EuMnSbF in P4/nmm was studied in r²SCAN, where its energy above the convex hull equals 0.0 meV/atom, its atomisation energy per atom equals 4.21 eV/atom, its mass per unit volume equals 6.75 g cm⁻³ and its E<sub>form</sub> (SOC) equals -2.002 eV/atom.
Er211 (BaEr<sub>2</sub>CuO<sub>5</sub>) in Pnma was studied in r²SCAN (remark: 4f levels left out), where its energy above the convex hull equals 0.0 meV/atom, its mass per unit volume equals 8.53 g cm⁻³ and its total magnetization excluding 4f moments equals 0.00 μB per formula unit.
K2PCl5 in I4mm was studied in r²SCAN+rVV10, where its energy above the convex hull equals 55 meV/atom, its atomisation energy per atom equals 3.02 eV/atom and its mass per unit volume equals 2.20 g cm⁻³.
Within r²SCAN, Rb<sub>2</sub>TiCl<sub>2</sub>F<sub>4</sub> in C2/m is found to have an energy above the convex hull of 29 meV/atom, an atomisation energy per atom of 4.40 eV/atom and a mass per unit volume of 3.19 g cm⁻³.
Within r²SCAN+U, Ag2FeAlO4 in P-3m1 is found to have an energy above the convex hull of 18 meV/atom and a mass per unit volume of 6.42 g cm⁻³.
lanthanum calcium oxyborate (Ca<sub>4</sub>LaO(BO<sub>3</sub>)<sub>3</sub>) in Cm was studied in r²SCAN, where its energy above the convex hull equals 1 meV/atom, its atomisation energy per atom equals 6.51 eV/atom and its mass per unit volume equals 3.51 g cm⁻³.
Within r²SCAN+rVV10, K<sub>2</sub>CaCu<sub>2</sub>Cl<sub>6</sub> in C2/m is found to have an energy above the convex hull of 54 meV/atom, an atomisation energy per atom of 3.63 eV/atom and a mass per unit volume of 2.66 g cm⁻³.
TlCd<sub>2</sub>NpO<sub>6</sub> in R3 was studied in r²SCAN, where its energy above the convex hull equals 138 meV/atom, its atomisation energy per atom equals 4.33 eV/atom, its mass per unit volume equals 8.13 g cm⁻³ and its E<sub>form</sub> (SOC) equals -1.788 eV/atom.
Within r²SCAN, europium calcium oxyborate (Ca<sub>4</sub>EuO(BO<sub>3</sub>)<sub>3</sub>) in Cm is found to have an energy above the convex hull of 0.0 meV/atom, an atomisation energy per atom of 6.33 eV/atom and a mass per unit volume of 3.71 g cm⁻³.
CoP<sub>3</sub>O<sub>9</sub> in P-1 was studied in r²SCAN+U, where its energy above the convex hull equals 65 meV/atom and its mass per unit volume equals 2.91 g cm⁻³.
Ca<sub>2</sub>CoO<sub>4</sub> in P2<sub>1</sub>/c was studied in r²SCAN+U, where its energy above the convex hull equals 69 meV/atom and its mass per unit volume equals 3.69 g cm⁻³.
lanthanum formate (La(HCO<sub>2</sub>)<sub>3</sub>) in R3m was studied in r²SCAN, where its energy above the convex hull equals 123 meV/atom, its atomisation energy per atom equals 5.47 eV/atom and its mass per unit volume equals 3.28 g cm⁻³.
MnP3O9 in P-1 was studied in r²SCAN+U, where its energy above the convex hull equals 52 meV/atom and its mass per unit volume equals 2.99 g cm⁻³.
Within r²SCAN+rVV10, AuO in C2/m is found to have an energy above the convex hull of 63 meV/atom, an atomisation energy per atom of 3.41 eV/atom, a mass per unit volume of 11.86 g cm⁻³ and an E<sub>form</sub> (SOC) of -0.094 eV/atom.
YZn<sub>3</sub>N<sub>3</sub> in P6<sub>3</sub>/mmc was studied in r²SCAN, where its energy above the convex hull equals 0.0 meV/atom, its atomisation energy per atom equals 3.89 eV/atom and its mass per unit volume equals 6.30 g cm⁻³.
Within r²SCAN, Mn<sub>2</sub>AlCr<sub>3</sub>S<sub>8</sub> in R-3m is found to have an energy above the convex hull of 0.0 meV/atom, an atomisation energy per atom of 4.30 eV/atom and a mass per unit volume of 3.53 g cm⁻³.
BaPaBeAs<sub>3</sub> in P2<sub>1</sub>/m was studied in r²SCAN+rVV10, where its energy above the convex hull equals 34 meV/atom, its atomisation energy per atom equals 4.71 eV/atom, its mass per unit volume equals 6.22 g cm⁻³ and its E<sub>form</sub> (SOC) equals -1.029 eV/atom.
C9H20LiN3O2S in P-1 was studied in r²SCAN+rVV10, where its energy above the convex hull equals 196 meV/atom, its atomisation energy per atom equals 4.16 eV/atom and its mass per unit volume equals 1.25 g cm⁻³.
Within r²SCAN, K4P2S6·4H2O in P21/c is found to have an energy above the convex hull of 7 meV/atom, an atomisation energy per atom of 3.50 eV/atom and a mass per unit volume of 1.98 g cm⁻³.
Within r²SCAN, pyrite-type manganese diselenide is found to have an energy above the convex hull of 47 meV/atom, an atomisation energy per atom of 3.39 eV/atom and a mass per unit volume of 5.38 g cm⁻³.
Within r²SCAN+rVV10, NaTh<sub>2</sub>P<sub>3</sub> in Immm is found to have an energy above the convex hull of 35 meV/atom, an atomisation energy per atom of 5.43 eV/atom, a mass per unit volume of 6.22 g cm⁻³ and an E<sub>form</sub> (SOC) of -1.349 eV/atom.
Within r²SCAN, RbRhIO<sub>6</sub> in P312 is found to have an energy above the convex hull of 52 meV/atom, an atomisation energy per atom of 3.55 eV/atom, a mass per unit volume of 4.61 g cm⁻³ and an E<sub>form</sub> (SOC) of -0.821 eV/atom.
Li<sub>4</sub>O(CO<sub>3</sub>) in Cm was studied in r²SCAN, where its energy above the convex hull equals 74 meV/atom, its atomisation energy per atom equals 4.75 eV/atom and its mass per unit volume equals 1.94 g cm⁻³.
Within r²SCAN+U+rVV10, K6FeBr8 in I4/mmm is found to have an energy above the convex hull of 30 meV/atom and a mass per unit volume of 2.88 g cm⁻³.
Within r²SCAN, BiAmO2Cl2 in P4mm is found to have an energy above the convex hull of 0.0 meV/atom, an atomisation energy per atom of 4.33 eV/atom, a mass per unit volume of 8.31 g cm⁻³ and an E<sub>form</sub> (SOC) of -2.135 eV/atom.
RbPuTiCl<sub>6</sub> in C2/c was studied in r²SCAN+U+rVV10, where its energy above the convex hull equals 52 meV/atom, its mass per unit volume equals 3.43 g cm⁻³ and its E<sub>form</sub> (SOC) equals -2.167 eV/atom.
Within r²SCAN+rVV10, indium monofluoride (InF) in P6<sub>3</sub>/m is found to have an energy above the convex hull of 125 meV/atom, an atomisation energy per atom of 3.54 eV/atom and a mass per unit volume of 5.13 g cm⁻³.
Rb2Pa2O5F2 in I4/mmm was studied in r²SCAN, where its energy above the convex hull equals 34 meV/atom, its atomisation energy per atom equals 6.23 eV/atom, its mass per unit volume equals 5.81 g cm⁻³ and its E<sub>form</sub> (SOC) equals -3.498 eV/atom.
Within r²SCAN+rVV10, Y<sub>2</sub>GeSe<sub>4</sub> in Fd-3m is found to have an energy above the convex hull of 92 meV/atom, an atomisation energy per atom of 4.91 eV/atom and a mass per unit volume of 4.67 g cm⁻³.
Within r²SCAN+U, LiMnPO<sub>4</sub>·H<sub>2</sub>O in Pna2<sub>1</sub> is found to have an energy above the convex hull of 33 meV/atom and a mass per unit volume of 2.57 g cm⁻³.
Within r²SCAN+rVV10, Tl<sub>2</sub>MnHf<sub>2</sub>Se<sub>6</sub> in C2/m is found to have an energy above the convex hull of 10 meV/atom, an atomisation energy per atom of 4.57 eV/atom, a mass per unit volume of 7.24 g cm⁻³ and an E<sub>form</sub> (SOC) of -1.113 eV/atom.
Within r²SCAN+rVV10, KTlGa<sub>2</sub>Cl<sub>8</sub> in R-3 is found to have an energy above the convex hull of 7 meV/atom, an atomisation energy per atom of 3.24 eV/atom, a mass per unit volume of 3.26 g cm⁻³ and an E<sub>form</sub> (SOC) of -1.574 eV/atom.